* ML PtTe2 in contact with NbSe2: r2SCAN+rVV10 with HSE06 band edges (remark: this method failed a lab check: a barrier's change between two contacts, against spectra) electron injection barrier 0.972 eV, hole injection barrier -0.321 eV
* orthorhombic Ni2Ge: r2SCAN product of resistivity and electron mean free path along the least favourable axis 13.9 ×10⁻¹⁶ Ω m²
* Ti2CrN3 (C2/m), Bi substituting for Ti (site 2 of 3), 8.33% Bi: PBEsol+DMFT maximum dynamically screened moment of a d shell in the paramagnetic state 2.472 μ_B, max. d-shell μ_inst 2.807 μ_B
* TlCdO(AsO4) (C2/c, monoclinic): r2SCAN As quadrupolar coupling magnitude 21.0 MHz, highest nuclear quadrupole resonance frequency of arsenic 11.0 MHz
* FeCoNiPt (Pmmm, orthorhombic): r2SCAN N(EF) 0.50 per eV per atom
* alpha-PbO, point defect S_{O}: HSE06 (remark: further charges may be stable) ε(+2/0) − Ev 0.37 eV, Ec − ε(+2/0) 1.59 eV
* Hf2Ru5GaSi2 (P4/mbm, tetragonal): r2SCAN intraband plasma frequency 2.63 eV, Fermi-surface rms average of vF 3.74 ×10⁵ m/s, λ × ρ0 29.3 ×10⁻¹⁶ Ω m², ωp,min 1.80 eV, maximum Drude plasma frequency 3.79 eV, resistivity × MFP along the best axis 17.1 ×10⁻¹⁶ Ω m²
* MgCrIr4Ga2 (P4/mmm, tetragonal): r2SCAN N(EF) 0.21 per eV per atom